Calculated properties

Crystal, Symmetry, Method, Result
Rb₄Au₂BrCl, #10, r2SCAN+rVV10, "m*_h,b 2.5 m_0; effective hole mass parallel to a 2.7 m_0"
SrCuAs, P63/mmc, r2SCAN, B_0 64 GPa
AgCrSnSe3, Cmcm, r2SCAN, rigidity modulus 20.5 GPa; Young modulus 53.5 GPa; Poisson ratio (ν) 0.30; ρ_calc 6.03 g cm⁻³; B 37.8 GPa; universal anisotropy index (5G_V/G_R + K_V/K_R − 6) 2.0
Y₆As₅P, #12, r2SCAN, imaginary part of the dielectric constant due to interband transitions at 0.5 eV 0.72; imaginary part of the dielectric constant due to interband transitions at 0.75 eV 0.28; imaginary part of the dielectric constant due to interband transitions at 1 eV 5.6; imaginary part of the dielectric constant due to interband transitions at 1.25 eV 10; imaginary part of the dielectric constant due to interband transitions at 1.5 eV 12; imaginary part of the dielectric constant due to interband transitions at 2 eV 10